| Compound | Symmetry | Method | Result |
|---|---|---|---|
| orthorhombic NbTa2Ge6 | C222 | PET-MAD-S 1.6 (machine-learned potential) | volume of the unit cell (Z = 2) 288.0 Å³ |
| tetragonal Bi2NiHf4 | I4/mcm | r²SCAN | conventional cell volume 625.2 Å³; number of formula units Z 4 |
| rhombohedral AlGa3PAs3 | R3m | PET-MAD-S 1.6+D3(BJ) (machine-learned potential) | unit cell volume (hexagonal axes) 523.9 Å³; number of atoms in the cell 24; volume per atom 21.83 Å³ |
| tetragonal GaGe | I-4m2 | MACE-MPA-0 (machine-learned potential) | volume of the conventional unit cell 76.60 Å³; number of atoms in the cell 4 |
| tetragonal Ru2LaP2 | I4/mmm | r²SCAN | unit-cell volume 178.9 Å³; number of atoms in the cell 10 |
| monoclinic In4Se3S | Cm | r2SCAN+D3(BJ) | cell volume 460.4 Å³; number of atoms in the cell 16; volume per atom 28.77 Å³ |
| PbBi2S2Te2 | R-3m | rVV10 | unit cell volume (hexagonal axes, 21 atoms) 656.5 Å³ |
| tetragonal BiPbSbTe4 | I-4m2 | r²SCAN | unit cell volume (14 atoms) 502.1 Å³; volume per atom 35.87 Å³ |
| monoclinic Pt2ZrNbS8 | C2/m | r2SCAN+rVV10 | unit-cell volume (Z = 2) 479.8 Å³ |
| half-Heusler TiCoSb | F-43m | PET-OMAD-S (machine-learned potential) | unit cell volume (12 atoms) 196.9 Å³ |
| KLi5F6 | C2/m | PBEsol | unit cell volume (Z = 2) 242.7 Å³ |
| monoclinic Hg2SiGeS2 | Pc | MS-B86bl | unit cell volume 305.6 Å³; number of formula units Z 2 |